Sc2MgRh4Zn (R-3m) | r²SCAN | states at the Fermi level: 0.41 per eV per atom